First-principles data

Calculations on amorphous Ta2O5 on GaN with r²SCAN with hybrid band edges (remark: a learned potential made the glass) yield a valence-band offset ΔE_v (barrier for holes) of 1.17 eV.